Calculated properties

Zr$_{2}$PSe$_{2}$ in R-3m by r²SCAN+rVV10 -> unscreened Drude plasma frequency ħω_p 3.68 eV, lowest unscreened intraband plasma energy over electric-field directions 1.55 eV, lowest plasmon energy 18.90 eV, interband absorption edge 0.48 eV, solar absorptance α$_{s}$ (opaque) 59 %, visible transmittance T$_{vis}$ at a film thickness of 10 nm 47 %